r2SCAN+U gives ZnNiP₂O₇ (space group P1̄) a heat capacity at 50 K and constant volume of 23 J/(mol K), a heat capacity at 100 K and constant volume of 70 J/(mol K), a heat capacity at 200 K and constant volume of 139 J/(mol K), a heat capacity at 298 K and constant volume of 179 J/(mol K), a heat capacity at 600 K and constant volume of 236 J/(mol K) and a heat capacity at 1000 K and constant volume of 258 J/(mol K).

r²SCAN predicts that KBe₂(BO₃)F₂ (space group R32) has a heat capacity at 50 K and constant volume of 28.8 J/(mol K), a heat capacity at 100 K and constant volume of 61.2 J/(mol K), a heat capacity at 200 K and constant volume of 106.2 J/(mol K), a heat capacity at 298 K and constant volume of 138.6 J/(mol K), a heat capacity at 600 K and constant volume of 189.9 J/(mol K) and a heat capacity at 1000 K and constant volume of 209.7 J/(mol K).

r²SCAN predicts that Hf₄TiC₅ (space group I4/m) has a heat capacity at 50 K and constant volume of 27 J/(mol K), a heat capacity at 100 K and constant volume of 78 J/(mol K), a heat capacity at 200 K and constant volume of 145 J/(mol K), a heat capacity at 298 K and constant volume of 186 J/(mol K), a heat capacity at 600 K and constant volume of 230 J/(mol K) and a heat capacity at 1000 K and constant volume of 242 J/(mol K).

r2SCAN+rVV10 predicts that Ba₂MgAsP (space group Cmc2₁) has a heat capacity at 50 K and constant volume of 47.0 J/(mol K), a heat capacity at 100 K and constant volume of 86.5 J/(mol K), a heat capacity at 200 K and constant volume of 112.0 J/(mol K), a heat capacity at 298 K and constant volume of 118.5 J/(mol K), a heat capacity at 600 K and constant volume of 123.0 J/(mol K) and a heat capacity at 1000 K and constant volume of 124.0 J/(mol K).